{"compound": "Sr2AlO3Cl", "space_group": "P4/nmm", "method": "r2SCAN+rVV10", "magnetic moment per formula unit [μB]": 0.00}
{"compound": "Ba2MnHgS4 (barium manganese mercury sulfide)", "space_group": "P4/mmm", "method": "DFT (PBE)", "remark": "another spin order may be lower", "total spin moment per formula unit [μB]": 4.22}
{"compound": "Ca4AuZn3", "space_group": "P4/mmm", "method": "r2SCAN meta-GGA", "net moment [μB/formula unit]": 0.00}
{"compound": "Ni3P (nickel phosphide)", "space_group": "I-4", "method": "optB86b-vdW", "net moment [μB/formula unit]": 0.00}
{"compound": "Yb6Ga2As2Se5", "space_group": "R-3m", "method": "r2SCAN+rVV10", "net magnetic moment [μB/formula unit]": 0.00}
{"compound": "La-Rh-Bi compound La2Rh4Bi3", "space_group": "Cmce", "method": "r2SCAN meta-GGA", "magnetic moment per formula unit [μB]": 0.00}
{"compound": "CaMg9O10 (calcium magnesium oxide)", "space_group": "Cmmm", "method": "r2SCAN meta-GGA", "total magnetic moment per formula unit [μB]": 0.00}
{"compound": "Ti4RuGe (titanium ruthenium germanide)", "space_group": "P3m1", "method": "r2SCAN meta-GGA", "remark": "the magnetic order is undecided", "magnetic moment [μB per formula unit]": 0.31}
{"compound": "Ba-Cu-In compound Ba2Cu3In", "space_group": "Fmmm", "method": "r2SCAN meta-GGA", "magnetic moment [μB/formula unit]": 0.29}
{"compound": "β-MnO2", "method": "r2SCAN+U", "net moment [μB/formula unit]": 0.00}
{"compound": "FePdF6", "space_group": "R-3", "method": "r2SCAN+U", "total spin moment per formula unit [μB]": 4.0}
{"compound": "Ir5ZnGa4", "space_group": "P4/mmm", "method": "r2SCAN meta-GGA", "total magnetic moment [μB/formula unit]": 0.00}
{"compound": "SnGaSbSe5", "space_group": "P-1", "method": "r2SCAN+rVV10", "magnetic moment per formula unit [μB]": 0.00}
{"compound": "CsAlTe3 (cesium aluminum telluride)", "space_group": "P21/c", "method": "r2SCAN+rVV10", "magnetic moment [μB per formula unit]": 0.00}
{"compound": "Rh2GdGeSi", "space_group": "P4/mmm", "method": "r2SCAN meta-GGA", "magnetic moment per formula unit [μB]": 0.1}
{"compound": "Bi2Te3", "space_group": "R-3m", "method": "DFT (PBE)", "total magnetic moment per formula unit [μB]": 0.00}